Simulation summary

Crystal & Symmetry & Method & Reflectance (λ = 450 nm) [%] & Reflectance (λ = 550 nm) [%] & Reflectance (λ = 633 nm) [%] & Reflectance (λ = 650 nm) [%] \\
\hline
NbAs & Pnma, #62 & r2SCAN & 46 & 48 & 49 & 50 \\